{"formula": "zinc silicon nitride (ZnSiN2)", "sg": "R3m, No. 160", "xc": "PBE", "cell volume V (hexagonal axes) [Å³]": 129.4, "number of atoms in the cell": 12, "volume per atom [Å³]": 10.78}
{"formula": "IrNiGeSi", "sg": "Pm", "xc": "SevenNet-0 (machine-learned potential)", "remark": "doubtful: it relaxed to a cell whose proportions differ from the given one's by over 8%", "unit cell volume (8 atoms) [Å³]": 112.0}
{"formula": "WCu", "sg": "P4/mmm, No. 123", "xc": "PBEsol", "cell volume (2 atoms) [Å³]": 27.13}
{"formula": "L12 Cu3Pt", "xc": "HSEsol", "unit-cell volume (Z = 1) [Å³]": 49.40, "volume per atom [Å³]": 12.35}
{"formula": "CsSbS2", "sg": "R3m, No. 160", "xc": "PBEsol", "unit cell volume (hexagonal axes) [Å³]": 339.5, "number of atoms in the cell": 12}
{"formula": "RuSbS", "sg": "P21", "xc": "r2SCAN+rVV10", "cell volume (12 atoms) [Å³]": 220.6}
{"formula": "ScHfB4", "sg": "Immm", "xc": "PBEsol", "unit cell volume [Å³]": 117.0, "number of formula units Z": 2}
{"formula": "Ni3Mg2P", "sg": "R-3m, No. 166", "xc": "r2SCAN", "unit cell volume (hexagonal axes, Z = 3) [Å³]": 226.8}